First-principles data

Task: estimate the PBEsol result for ordered HgS0.5Se0.5 [R3m, No. 160].
Answer: density 7.788 g/cc, lattice parameter along the a axis 4.255 Å and mean bond length between the Hg site and its 4 nearest neighbours 2.609 Å

Q: What does a learned potential, quasi-harmonic to first order, on a structure that the potential relaxed and DFT didn't give for Zr3B4C [R-3m, No. 166]?
A: The MLIP-predicted c-axis CTE at room temperature is 5.7 ×10⁻⁶ K⁻¹.

Q: What does HSE06 give for YAlSe3 [Pnma, No. 62]?
A: The calculated minimum direct band gap is 2.93 eV.

Q: What does anisotropic Eliashberg theory in PBEsol give for half-Heusler CuCdSb?
A: The superconducting transition temperature from anisotropic Eliashberg theory is 0.0 K.

Q: What does PBEsol give for Hf2TiC2N [P3m1, No. 156]?
A: The lowest optical phonon frequency at Γ (imaginary shown as negative) is 117.2 1/cm, the ρph(300 K) in the ab plane is 13.26 μΩ·cm, the phonon-induced electrical resistivity in the c direction at room temperature is 18.01 μΩ·cm, the EPC constant λ is 0.332 and the electronic MFP λe (T = 300 K) is 10.24 nm.

Q: What does r2SCAN+rVV10 give for KCuBr4 [P21/c, No. 14]?
A: The density is 3.99 g/cc, the decomposition energy ΔEd (compound minus competing phases) is 53 meV atom⁻¹ and the atomization energy per atom is 2.66 eV atom⁻¹.

Task: estimate the r2SCAN+rVV10 result for Te4O9 [R-3, No. 148].
Answer: total (electronic + ionic) dielectric constant 16.6

Task: estimate the r2SCAN+U result for Ba2GdMoO6 [C2/m].
Answer: highest magnetic moment on any atom 6.83 μB, magnetisation μ0M 0.00 T and ferromagnetic stabilization energy relative to the lowest competing magnetic order -9 meV per magnetic atom

Q: What does r2SCAN, with faces that a learned potential relaxed and DFT didn't give for Y2O2(CN2) [P-3m1, No. 164]?
A: The E_form of a 5 nm particle from MLFF-relaxed slabs not re-relaxed in DFT is -2.286 eV atom⁻¹.

Q: What does r2SCAN give for LiCuGe [I4mm, No. 107]?
A: The magnetic moment is 0.00 μB per atom.

Task: estimate the anisotropic Eliashberg theory in PBEsol result for Ba5Ga5Bi [P-6m2, No. 187].
Answer: superconducting transition temperature from anisotropic Eliashberg theory 0.0 K

Q: What does r2SCAN give for Ti3Ru4Rh2Sb3 [P-3m1, No. 164]?
A: The density is 9.90 g/cc, the atomization energy per atom is 5.31 eV atom⁻¹ and the total density of states (TDOS) at EF is 0.38 per eV per atom.